Q: What does r²SCAN give for Na₆U₂Mo₄O₂₁ (P1̄)?
A: The density-of-states mass of conduction electrons is 23 m0, the effective DOS Nc (T = 300 K) is 2.8e+21 cm^-3, the energy separation between the two lowest conduction bands is 0.04 eV, the effective mass of holes is 14 m0, the valence-band density-of-states effective mass is 11 m0 and the valence-band effective DOS at room temperature is 9.5e+20 cm^-3.